DFT results

CuTaF$_6$ (copper tantalum fluoride) (space group I4/m) | r2SCAN shifted to the HSE06 gap | absorption threshold for vertical transitions at α = 1 μm⁻¹: 2.87 eV | computed absorption onset relative to the band gap: 0.00 eV | absorption threshold for vertical transitions at α = 10 μm⁻¹: 2.87 eV | α at 589 nm (direct transitions only): 0.00 per μm | theoretical maximum power conversion efficiency of a 0.5 μm thick solar cell from direct absorption: 5.4 %
C$_{22}$H$_{42}$Si$_2$ (space group P-1) | r2SCAN+rVV10 shifted to the HSE06 gap | absorption threshold for vertical transitions at α = 1 μm⁻¹: 4.60 eV | computed absorption onset relative to the band gap: 0.00 eV | absorption threshold for vertical transitions at α = 10 μm⁻¹: 4.74 eV | α at 589 nm (direct transitions only): 0.00 per μm | theoretical maximum power conversion efficiency of a 0.5 μm thick solar cell from direct absorption: 0.0 %
RbNa$_2$AlH$_6$ (rubidium sodium aluminum hydride) (space group R3) | r2SCAN shifted to the HSE06 gap | absorption threshold for vertical transitions at α = 1 μm⁻¹: 4.54 eV | computed absorption onset relative to the band gap: 0.87 eV | absorption threshold for vertical transitions at α = 10 μm⁻¹: 5.32 eV | α at 589 nm (direct transitions only): 0.00 per μm | theoretical maximum power conversion efficiency of a 0.5 μm thick solar cell from direct absorption: 0.0 %
Ba$_3$SrBe$_2$O$_6$ (barium strontium beryllium oxide) (space group P-3m1) | r2SCAN shifted to the HSE06 gap | absorption threshold for vertical transitions at α = 1 μm⁻¹: 4.34 eV | computed absorption onset relative to the band gap: 0.67 eV | absorption threshold for vertical transitions at α = 10 μm⁻¹: 5.50 eV | α at 589 nm (direct transitions only): 0.00 per μm | theoretical maximum power conversion efficiency of a 0.5 μm thick solar cell from direct absorption: 0.0 %
LiUO$_2$(PO$_4$)·4H$_2$O (space group P4/n) | r2SCAN+rVV10 shifted to the HSE06 gap | absorption threshold for vertical transitions at α = 1 μm⁻¹: 5.08 eV | computed absorption onset relative to the band gap: 0.22 eV | absorption threshold for vertical transitions at α = 10 μm⁻¹: 5.25 eV | α at 589 nm (direct transitions only): 0.00 per μm | theoretical maximum power conversion efficiency of a 0.5 μm thick solar cell from direct absorption: 0.0 %
potassium pyruvate (space group P2$_1$/c) | r2SCAN+rVV10 shifted to the HSE06 gap | absorption threshold for vertical transitions at α = 1 μm⁻¹: 4.62 eV | computed absorption onset relative to the band gap: 0.44 eV | absorption threshold for vertical transitions at α = 10 μm⁻¹: 5.72 eV | α at 589 nm (direct transitions only): 0.00 per μm | theoretical maximum power conversion efficiency of a 0.5 μm thick solar cell from direct absorption: 0.0 %
C$_{12}$H$_{12}$N$_2$O$_5$SZn (space group P-1) | r2SCAN+rVV10 shifted to the HSE06 gap | absorption threshold for vertical transitions at α = 1 μm⁻¹: 3.42 eV | computed absorption onset relative to the band gap: 0.06 eV | absorption threshold for vertical transitions at α = 10 μm⁻¹: 4.03 eV | α at 589 nm (direct transitions only): 0.00 per μm | theoretical maximum power conversion efficiency of a 0.5 μm thick solar cell from direct absorption: 1.1 %
BaSrYNbO6 (space group P-1) | r2SCAN shifted to the HSE06 gap | absorption threshold for vertical transitions at α = 1 μm⁻¹: 4.92 eV | computed absorption onset relative to the band gap: 0.20 eV | absorption threshold for vertical transitions at α = 10 μm⁻¹: 5.10 eV | α at 589 nm (direct transitions only): 0.00 per μm | theoretical maximum power conversion efficiency of a 0.5 μm thick solar cell from direct absorption: 0.0 %
C$_2$H$_{13}$NO$_{12}$Se$_2$U (space group P-1) | r2SCAN+rVV10 shifted to the HSE06 gap | absorption threshold for vertical transitions at α = 1 μm⁻¹: 4.76 eV | computed absorption onset relative to the band gap: 0.02 eV | absorption threshold for vertical transitions at α = 10 μm⁻¹: 5.20 eV | α at 589 nm (direct transitions only): 0.00 per μm | theoretical maximum power conversion efficiency of a 0.5 μm thick solar cell from direct absorption: 0.0 %
C$_{10}$H$_{14}$CoN$_4$O$_8$ (space group P-1) | r2SCAN+rVV10 shifted to the HSE06 gap | absorption threshold for vertical transitions at α = 1 μm⁻¹: 3.09 eV | computed absorption onset relative to the band gap: 0.02 eV | absorption threshold for vertical transitions at α = 10 μm⁻¹: 5.66 eV | α at 589 nm (direct transitions only): 0.00 per μm | theoretical maximum power conversion efficiency of a 0.5 μm thick solar cell from direct absorption: 3.3 %
AgMg$_2$GaS$_4$ (silver magnesium gallium sulfide) (space group I-42m) | r2SCAN shifted to the HSE06 gap | absorption threshold for vertical transitions at α = 1 μm⁻¹: 3.41 eV | computed absorption onset relative to the band gap: 0.14 eV | absorption threshold for vertical transitions at α = 10 μm⁻¹: 4.27 eV | α at 589 nm (direct transitions only): 0.00 per μm | theoretical maximum power conversion efficiency of a 0.5 μm thick solar cell from direct absorption: 1.7 %
AgBiO$_2$ (silver bismuth oxide) (space group P2$_1$/m) | r2SCAN+rVV10 shifted to the HSE06 gap | absorption threshold for vertical transitions at α = 1 μm⁻¹: 3.26 eV | computed absorption onset relative to the band gap: 0.68 eV | absorption threshold for vertical transitions at α = 10 μm⁻¹: 3.74 eV | α at 589 nm (direct transitions only): 0.00 per μm | theoretical maximum power conversion efficiency of a 0.5 μm thick solar cell from direct absorption: 3.3 %